Within PBEsol+U, orthorhombic CuGeO₃ (space group Pmma, #51) (remark: of the electrons alone, at long wavelengths, on the crystal relaxed again in that, with a U of 7 eV on Cu) is found to have a refractive index of 2.03 and a birefringence of 0.246. Ba4NiO5 (space group P4/nmm) was studied in HSE06, on the structure from r2SCAN+U, of the electrons alone, at long wavelengths, where its refractive index equals 1.965 and its birefringence equals 0.001. Within r2SCAN meta-GGA, stibnite Sb2S3 (space group Pnma) (on the r2SCAN+rVV10 structure) (remark: of the electrons alone, at long wavelengths) is found to have a refractive index of 3.34 and a birefringence of 0.909. As measured, it has a refractive index of 4.49 (stibnite, single crystal, at 589 nm, smaller of two measured principal indices) and a size of the birefringence of 0.37 (stibnite, single crystal, at 431 nm, difference of two measured principal indices).